Simulation summary

Calculations on La3AgSnS7 (P63) with a learned potential, harmonic, at constant volume, on a structure that the potential relaxed and DFT didn't yield a MLIP harmonic C_V(298 K) of 276 J/(mol K). With a learned potential, harmonic, at constant volume, on a structure that the potential relaxed and DFT didn't, we obtain for Na3GdO3 (Pmmm) a MLIP harmonic C_V(298 K) of 151.2 J/(mol K).